Simulation summary

## ScInN₂ (R3̄m, #166)
PBEsol on HSE06 bands+SOC results
remark: doubtful
hole mobility at 300 K (in the basal plane): 175.0 cm²/(V s)
hole mobility at 300 K (along c): 79.26 cm²/(V s)
hole mobility at 300 K (in the strained plane, on average): 127.1 cm²/(V s)
hole mobility at 300 K (normal to the strained plane): 175.0 cm²/(V s)

## wurtzite AlN (P63mc)
PBEsol on HSE06 bands+SOC results
hole mobility at 300 K (in the basal plane): 26.57 cm²/(V s)
hole mobility at 300 K (along c): 153.3 cm²/(V s)
hole mobility at 300 K (in the strained plane, on average): 26.57 cm²/(V s)
hole mobility at 300 K (normal to the strained plane): 153.3 cm²/(V s)
experimental value: hole mobility = 14 cm²/(V s) (wurtzite, 300 K, intrinsic), hole mobility = 14 cm²/(V s) (298 K)

## delafossite AgInO₂ (R3̄m, #166)
PBEsol on HSE06 bands+SOC results
remark: doubtful
hole mobility at 300 K (in the basal plane): 18.35 cm²/(V s)
hole mobility at 300 K (along c): 14.20 cm²/(V s)
hole mobility at 300 K (in the strained plane, on average): 18.35 cm²/(V s)
hole mobility at 300 K (normal to the strained plane): 14.20 cm²/(V s)

## Ga₂AlN₃ (P3m1, #156)
PBEsol on HSE06 bands+SOC results
hole mobility at 300 K (in the basal plane): 80.37 cm²/(V s)
hole mobility at 300 K (along c): 15.09 cm²/(V s)
hole mobility at 300 K (in the strained plane, on average): 80.37 cm²/(V s)
hole mobility at 300 K (normal to the strained plane): 15.09 cm²/(V s)